r2SCAN gives Y3In in P63/mmc an electron count per formula unit in the interstitial region of 0.27.
r2SCAN gives Sr4Ca3Zn in P4/mmm an electron count per formula unit in the interstitial region of 0.09.